First-principles data

Within r2SCAN, ZrCoGa in P-62m is found to have a 11 component of the elastic stiffness tensor in Voigt notation of 241 GPa, a 12 component of the elastic stiffness tensor in Voigt notation of 86.5 GPa, a 13 component of the elastic stiffness tensor in Voigt notation of 116 GPa, a 33 component of the elastic stiffness tensor in Voigt notation of 184 GPa and a 44 component of the elastic stiffness tensor in Voigt notation of 94.1 GPa.

Within PET-MAD-S 1.6+D3(BJ) (machine-learned potential), PtS$_{6}$SnTi in R3, rhombohedral (at p = 2 GPa) is found to have a volume per atom of 19.5 A^3/atom.

Within r2SCAN, cubic PbDy₃C in Pm3̄m is found to have a 11 component of the elastic stiffness tensor in Voigt notation of 187 GPa, a 12 component of the elastic stiffness tensor in Voigt notation of 34.9 GPa and a 44 component of the elastic stiffness tensor in Voigt notation of 57.7 GPa.

a Cu$_{3}$Au (111) coating on CaF$_{2}$ (110) was studied in r2SCAN+rVV10 (remark: this method failed a lab check: a work of adhesion's change between two substrates), where its work of interfacial separation per unit area equals 0.48 J m⁻², its work of adhesion W$_{ad}$ (at most 2γ_metal) equals 0.48 J m⁻² and its equilibrium contact angle equals 135 degrees.

F$_{7}$GeY in P2$_{1}$/c, monoclinic was studied in r2SCAN, where its total (electronic + ionic) dielectric constant equals 6.5.

Within PBEsol+DMFT, C$_{2}$NTiV$_{2}$ in C2, monoclinic is found to have a largest lasting magnetic moment of any d shell in the paramagnetic regime of 0.232 μ_B, a highest instantaneous on-site magnetic moment of the d electrons of 1.750 μ_B and a mass enhancement m*/m of 1.266.

Within r2SCAN, HfN$_{2}$Sc in P4/mmm, tetragonal is found to have an unscreened free-carrier plasma energy ħω_p of 6.88 eV, a lowest unscreened intraband plasma energy over electric-field directions of 6.71 eV, a position of the lowest plasmon resonance of 2.53 eV, an optical transparency window width ΔE above the plasmon of 0.44 eV, a localized surface plasmon resonance quality factor −ε$_{1}$/ε$_{2}$ at 633 nm of 6.3 and a fraction of incident sunlight absorbed by an opaque specimen of 24 %.

Within HSE06, Hg2Mg5S7 in I-4m2 is found to have a computed E$_{gap}$ of 2.05 eV.